r²SCAN gives NaSr2Cu2I2 [P-6m2, No. 187] a cell volume of 214.4 Å³ and a number of atoms in the cell of 7. PET-OMAD-S+D3(BJ) (machine-learned potential) predicts that diphosphorus trisulfide (P2S3) [Pnma, No. 62] has a conventional cell volume of 356.1 Å³ and a number of formula units Z of 4.